First-principles data

When MoTiN₂ in P-6m2 is calculated with DFT-PBEsol, the unit-cell volume (Z = 1) is 44.61 Å³.

We ran DFT-r2SCAN on Ni₂B₃ in P6₃/mmc and found that its unit cell volume (10 atoms) is 82.91 Å³.

When NbTi₃C₄ in R-3m is calculated with optB88-vdW, the unit-cell volume (hexagonal axes, Z = 3) is 251.6 Å³.

We ran DFT-r2SCAN on Ba5C2F2 in Cm and found that its volume of the conventional unit cell (Z = 12) is 3726 Å³.

We ran r2SCAN+rVV10 on CuK₂RbS₂ in C2/c and found that its volume of the conventional unit cell is 742.8 Å³ and its number of formula units Z is 4.

We ran r2SCAN+rVV10 on KI in Fm-3m and found that its volume of the conventional unit cell is 343.8 Å³ and its number of atoms in the cell is 8.

We ran HSE06+D3 on In(NH3)2F3 in C2/m and found that its conventional cell volume (Z = 2) is 228.2 Å³.

We ran r2SCAN+rVV10 on Sr₂PoBr₂ in P-3m1 and found that its unit cell volume is 178.9 Å³, its number of formula units Z is 1 and its volume per atom is 35.77 Å³.

When Ca₅B₃O₉F in Cm is calculated with r2SCAN+rVV10, the cell volume (36 atoms) is 447.5 Å³.

When Ba2LaTaO6 in P4/mmm is calculated with SevenNet-l3i5 (machine-learned potential), the unit cell volume is 168.8 Å³ and the number of formula units Z is 1.

When HfGeTe4 in Cmc21 is calculated with r2SCAN+D4, the volume of the conventional unit cell is 722.6 Å³ and the number of atoms in the cell is 24.

When AgBr₂ in R-3m is calculated with HSEsol, the volume of the conventional unit cell (hexagonal axes) is 635.9 Å³ and the number of formula units Z is 6.